Computed values

Formula, Symmetry, Case, Functional, Remark, Result
laurionite-type barium hydroxide iodide, -, nitrogen on the oxygen site, r2SCAN+rVV10 with HSE06 band edges, -, zero phonon line (hole capture at charge -1) 2.72 eV; relaxation energy (hole capture at charge -1) 0.80 eV; mean phonon energy (hole capture at charge -1) 31 meV; lower bound on the Huang Rhys factor (hole capture at charge -1) 26.3; emission peak if radiative (hole capture at charge -1) 1.92 eV
MoZnBa2O6, "Fm-3m, #225", potassium on the barium site, r2SCAN with HSE06 band edges, -, zero phonon line (electron capture at charge 0) 2.94 eV; relaxation energy (electron capture at charge 0) 1.20 eV; mean phonon energy (electron capture at charge 0) 45 meV; lower bound on the Huang Rhys factor (electron capture at charge 0) 26.4; classical barrier to nonradiative capture (electron capture at charge 0) 0.63 eV; emission peak if radiative (electron capture at charge 0) 1.74 eV
MgSeO4 (magnesium selenate), "Pnma, #62", oxygen self-interstitial, r2SCAN with HSE06 band edges, -, zero phonon line (hole capture at charge -2) 3.42 eV; relaxation energy (hole capture at charge -2) 1.36 eV; mean phonon energy (hole capture at charge -2) 45 meV; lower bound on the Huang Rhys factor (hole capture at charge -2) 29.9; classical barrier to nonradiative capture (hole capture at charge -2) 0.78 eV; emission peak if radiative (hole capture at charge -2) 2.06 eV
Ba5Si8O21, "C2/c, #15", "oxygen vacancy, Wyckoff site 8f, x = 0.2, y = 0.39, z = 0.65", r2SCAN with HSE06 band edges, "further charges may be stable; The perfect crystal gains by a distortion that a defect or a carrier set off in another calculation, so it is probably unstable at 0 K, and these numbers are for the undistorted form", zero phonon line (electron capture at charge +2) 4.25 eV; relaxation energy (electron capture at charge +2) 3.44 eV; mean phonon energy (electron capture at charge +2) 27 meV; lower bound on the Huang Rhys factor (electron capture at charge +2) 125.6; classical barrier to nonradiative capture (electron capture at charge +2) 0.05 eV
KAuSe, Cmcm, Au on K's site, r2SCAN+rVV10 with HSE06 band edges, -, zero phonon line (hole capture at charge -2) 1.83 eV; relaxation energy (hole capture at charge -2) 0.57 eV; mean phonon energy (hole capture at charge -2) 9 meV; lower bound on the Huang Rhys factor (hole capture at charge -2) 61.9; classical barrier to nonradiative capture (hole capture at charge -2) 0.69 eV; emission peak if radiative (hole capture at charge -2) 1.26 eV
CdMg2O3, "P-3m1, #164", iron on the magnesium site, r2SCAN with HSE06 band edges, -, zero phonon line (electron capture at charge +2) 2.76 eV; relaxation energy (electron capture at charge +2) 1.12 eV; mean phonon energy (electron capture at charge +2) 65 meV; lower bound on the Huang Rhys factor (electron capture at charge +2) 17.1; emission peak if radiative (electron capture at charge +2) 1.65 eV
ZnAs2O4, P21/c, "N on O's site, site 4e at 0.39 0.63 0.08", r2SCAN+rVV10 with HSE06 band edges, -, zero phonon line (electron capture at charge 0) 3.12 eV; relaxation energy (electron capture at charge 0) 0.84 eV; mean phonon energy (electron capture at charge 0) 57 meV; lower bound on the Huang Rhys factor (electron capture at charge 0) 14.8; classical barrier to nonradiative capture (electron capture at charge 0) 1.54 eV; emission peak if radiative (electron capture at charge 0) 2.28 eV
As2SeS2, "P2_1/c, #14", fluorine on the selenium site, r2SCAN+rVV10 with HSE06 band edges, -, zero phonon line (hole capture at charge 0) 1.02 eV; relaxation energy (hole capture at charge 0) 0.70 eV; mean phonon energy (hole capture at charge 0) 14 meV; lower bound on the Huang Rhys factor (hole capture at charge 0) 49.6; classical barrier to nonradiative capture (hole capture at charge 0) 0.04 eV
Sr3Ga3SbSi2O14, P321, Sr vacancy, r2SCAN with HSE06 band edges, -, zero phonon line (electron capture at charge -1) 3.51 eV; relaxation energy (electron capture at charge -1) 1.46 eV; mean phonon energy (electron capture at charge -1) 55 meV; lower bound on the Huang Rhys factor (electron capture at charge -1) 26.4; classical barrier to nonradiative capture (electron capture at charge -1) 0.72 eV; emission peak if radiative (electron capture at charge -1) 2.05 eV
MgCu2GeTe4, "I-42m, #121", germanium on the magnesium site, r2SCAN+rVV10 with HSE06 band edges, further charges may be stable, zero phonon line (electron capture at charge +1) 0.50 eV; relaxation energy (electron capture at charge +1) 0.17 eV; mean phonon energy (electron capture at charge +1) 15 meV; lower bound on the Huang Rhys factor (electron capture at charge +1) 11.6; classical barrier to nonradiative capture (electron capture at charge +1) 0.16 eV; emission peak if radiative (electron capture at charge +1) 0.33 eV
VZn2N3, "Cmc2_1, #36", nickel on the zinc site, r2SCAN with HSE06 band edges, further charges may be stable, zero phonon line (electron capture at charge +1) 1.39 eV; relaxation energy (electron capture at charge +1) 0.29 eV; mean phonon energy (electron capture at charge +1) 77 meV; lower bound on the Huang Rhys factor (electron capture at charge +1) 3.7; classical barrier to nonradiative capture (electron capture at charge +1) 1.04 eV; emission peak if radiative (electron capture at charge +1) 1.10 eV
SrNH, Pnma, P on N's site, r2SCAN with HSE06 band edges, further charges may be stable, zero phonon line (electron capture at charge +4) 1.85 eV; classical barrier to nonradiative capture (electron capture at charge +4) 0.00 eV
zinc-blende ZnSe, -, zinc on the selenium site, r2SCAN with HSE06 band edges, -, zero phonon line (hole capture at charge +1) 1.23 eV; relaxation energy (hole capture at charge +1) 0.55 eV; mean phonon energy (hole capture at charge +1) 18 meV; lower bound on the Huang Rhys factor (hole capture at charge +1) 31.0; classical barrier to nonradiative capture (hole capture at charge +1) 0.21 eV; emission peak if radiative (hole capture at charge +1) 0.69 eV
Ge2ON2, "Cmc2_1, #36", antimony on the germanium site, r2SCAN with HSE06 band edges, -, zero phonon line (hole capture at charge 0) 3.17 eV; relaxation energy (hole capture at charge 0) 1.36 eV; mean phonon energy (hole capture at charge 0) 54 meV; lower bound on the Huang Rhys factor (hole capture at charge 0) 25.4; classical barrier to nonradiative capture (hole capture at charge 0) 0.60 eV; emission peak if radiative (hole capture at charge 0) 1.81 eV
SmSeO3Cl, "Pnma, #62", hafnium on the samarium site, r2SCAN with HSE06 band edges, further charges may be stable, zero phonon line (hole capture at charge -1) 3.87 eV; relaxation energy (hole capture at charge -1) 1.26 eV; mean phonon energy (hole capture at charge -1) 58 meV; classical barrier to nonradiative capture (hole capture at charge -1) 1.34 eV; emission peak if radiative (hole capture at charge -1) 2.60 eV; emission width at 300 K (hole capture at charge -1) 0.71 eV
CaMg3(CO3)4, R32, interstitial Mg, r2SCAN with HSE06 band edges, further charges may be stable, zero phonon line (hole capture at charge +1) 4.34 eV; relaxation energy (hole capture at charge +1) 2.58 eV; mean phonon energy (hole capture at charge +1) 93 meV; lower bound on the Huang Rhys factor (hole capture at charge +1) 27.8; classical barrier to nonradiative capture (hole capture at charge +1) 0.30 eV; emission peak if radiative (hole capture at charge +1) 1.77 eV
Nb9O21(PO4), I-4, "Mo on Nb's site, site 8g at 0.11 0.22 -0.01", r2SCAN with HSE06 band edges, "further charges may be stable; By its imaginary polar vibration the perfect crystal would distort at 0 K, and these numbers are for the undistorted form", zero phonon line (hole capture at charge 0) 2.91 eV; relaxation energy (hole capture at charge 0) 0.82 eV; mean phonon energy (hole capture at charge 0) 87 meV; lower bound on the Huang Rhys factor (hole capture at charge 0) 9.4; classical barrier to nonradiative capture (hole capture at charge 0) 1.34 eV; emission peak if radiative (hole capture at charge 0) 2.09 eV
X1-lutetium orthosilicate, -, "nitrogen on the oxygen site, 4e (0.29, 0.06, 0.3)", r2SCAN with HSE06 band edges, -, zero phonon line (electron capture at charge 0) 4.06 eV
Y3LaO6, "C2, #5", oxygen self-interstitial, r2SCAN with HSE06 band edges, further charges may be stable, zero phonon line (electron capture at charge 0) 3.29 eV; relaxation energy (electron capture at charge 0) 3.52 eV
3C-carborundum, "F-43m, #216", lanthanum on the silicon site, DD-RSH-CAM, -, zero phonon line (hole capture at charge -1) 1.54 eV; relaxation energy (hole capture at charge -1) 0.50 eV; mean phonon energy (hole capture at charge -1) 63 meV; lower bound on the Huang Rhys factor (hole capture at charge -1) 7.9; classical barrier to nonradiative capture (hole capture at charge -1) 0.54 eV; emission peak if radiative (hole capture at charge -1) 1.04 eV
MgCu2O4, "I4_1/a, #88", carbon on the oxygen site, r2SCAN with HSE06 band edges, further charges may be stable, zero phonon line (hole capture at charge +1) 1.12 eV; relaxation energy (hole capture at charge +1) 0.18 eV; mean phonon energy (hole capture at charge +1) 51 meV; lower bound on the Huang Rhys factor (hole capture at charge +1) 3.5; classical barrier to nonradiative capture (hole capture at charge +1) 1.21 eV; emission peak if radiative (hole capture at charge +1) 0.94 eV
LaBi3Te6, P21/m, La vacancy, r2SCAN+rVV10 with HSE06 band edges, further charges may be stable, zero phonon line (electron capture at charge -1) 0.63 eV; relaxation energy (electron capture at charge -1) 0.56 eV; mean phonon energy (electron capture at charge -1) 11 meV; lower bound on the Huang Rhys factor (electron capture at charge -1) 50.0; classical barrier to nonradiative capture (electron capture at charge -1) 0.00 eV
PrLiO2, "P2_1/c, #14", zirconium on the praseodymium site, r2SCAN with HSE06 band edges, further charges may be stable, zero phonon line (hole capture at charge 0) 4.14 eV; relaxation energy (hole capture at charge 0) 1.09 eV; mean phonon energy (hole capture at charge 0) 56 meV; lower bound on the Huang Rhys factor (hole capture at charge 0) 19.3; classical barrier to nonradiative capture (hole capture at charge 0) 2.15 eV; emission peak if radiative (hole capture at charge 0) 3.05 eV
CdZnS2, P-4m2, N on S's site, r2SCAN with HSE06 band edges, -, zero phonon line (electron capture at charge 0) 1.85 eV; mean phonon energy (electron capture at charge 0) 34 meV; emission peak if radiative (electron capture at charge 0) 1.57 eV
NbMg2LaN4, "Pmn2_1, #31", "oxygen on the nitrogen site, crystallographic site 4b, atomic coordinates (0.22, 0.66, 0.61)", r2SCAN with HSE06 band edges, further charges may be stable, zero phonon line (hole capture at charge 0) 2.97 eV; relaxation energy (hole capture at charge 0) 0.79 eV; mean phonon energy (hole capture at charge 0) 57 meV; lower bound on the Huang Rhys factor (hole capture at charge 0) 13.9; classical barrier to nonradiative capture (hole capture at charge 0) 1.51 eV; emission peak if radiative (hole capture at charge 0) 2.18 eV
theta-Al2O3, C2/m, "Mg on Al's site, site 4i at 0.34 0 0.18", hybrid DFT (HSE06), further charges may be stable, zero phonon line (electron capture at charge 0) 5.98 eV; relaxation energy (electron capture at charge 0) 1.29 eV; mean phonon energy (electron capture at charge 0) 76 meV; lower bound on the Huang Rhys factor (electron capture at charge 0) 16.9; classical barrier to nonradiative capture (electron capture at charge 0) 4.29 eV; emission peak if radiative (electron capture at charge 0) 4.69 eV
GeS2O6, "P2_1/c, #14", interstitial copper, r2SCAN with HSE06 band edges, further charges may be stable, zero phonon line (electron capture at charge +2) 3.80 eV; relaxation energy (electron capture at charge +2) 0.78 eV; mean phonon energy (electron capture at charge +2) 70 meV; classical barrier to nonradiative capture (electron capture at charge +2) 2.91 eV; emission peak if radiative (electron capture at charge +2) 3.02 eV; emission width at 300 K (electron capture at charge +2) 0.59 eV
SrGeO3 (strontium metagermanate), "P-1, #2", "oxygen vacancy, Wyck. 2i, x/a = 0.04, y/b = 0.41, z/c = 0.4", r2SCAN with HSE06 band edges, further charges may be stable, zero phonon line (electron capture at charge +2) 2.66 eV; classical barrier to nonradiative capture (electron capture at charge +2) 0.04 eV
molybdic oxide-II, -, "fluorine on the oxygen site, 2e (0.6, 0.25, 0.18)", r2SCAN+rVV10 with HSE06 band edges, further charges may be stable, zero phonon line (hole capture at charge 0) 2.13 eV; relaxation energy (hole capture at charge 0) 0.54 eV; mean phonon energy (hole capture at charge 0) 88 meV; lower bound on the Huang Rhys factor (hole capture at charge 0) 6.2; classical barrier to nonradiative capture (hole capture at charge 0) 1.16 eV; emission peak if radiative (hole capture at charge 0) 1.59 eV
TaBa3NaO6, "R-3c, #167", nitrogen on the oxygen site, r2SCAN with HSE06 band edges, further charges may be stable, zero phonon line (electron capture at charge 0) 2.76 eV; relaxation energy (electron capture at charge 0) 1.18 eV; mean phonon energy (electron capture at charge 0) 44 meV; lower bound on the Huang Rhys factor (electron capture at charge 0) 26.7; classical barrier to nonradiative capture (electron capture at charge 0) 0.53 eV; emission peak if radiative (electron capture at charge 0) 1.58 eV
NaCl-type barium sulphide, -, potassium on the barium site, r2SCAN+rVV10 with HSE06 band edges, further charges may be stable, zero phonon line (electron capture at charge 0) 2.64 eV; relaxation energy (electron capture at charge 0) 0.45 eV; mean phonon energy (electron capture at charge 0) 20 meV; lower bound on the Huang Rhys factor (electron capture at charge 0) 22.3; classical barrier to nonradiative capture (electron capture at charge 0) 2.66 eV; emission peak if radiative (electron capture at charge 0) 2.19 eV
2H-tungsten disulphide, "P6_3/mmc, #194", titanium on the tungsten site, hybrid DFT (HSE06), -, zero phonon line (hole capture at charge -2) 0.90 eV; relaxation energy (hole capture at charge -2) 0.02 eV; emission peak if radiative (hole capture at charge -2) 0.89 eV; emission width at 300 K (hole capture at charge -2) 0.07 eV